Calculated properties

compound	symmetry	case	functional	remark	CBM effective mass [m_e]
CsBiBeCl6	P3	-	r2SCAN+rVV10	-	2.30
LiCeEuSe$_{3}$	Cmcm	-	r2SCAN+rVV10	-	1.00
Li$_{4}$MnW$_{3}$O$_{12}$	P2	-	r2SCAN+U	-	2.50
C18H12FNO3	P-1	-	r2SCAN+rVV10	-	5.50
CaNb$_{2}$O$_{4}$	Pbcm	-	r2SCAN meta-GGA	-	1.20
BaAl$_{2}$ZrO$_{6}$	P2$_{1}$/c	2.5 GPa	DFT (PBEsol)	-	0.49
KLiMnCl6	P312	-	r2SCAN+rVV10	doubtful	5.94
Hf$_{2}$(PO$_{4}$)$_{2}$(SO$_{4}$)	Cc	-	r2SCAN meta-GGA	-	7.10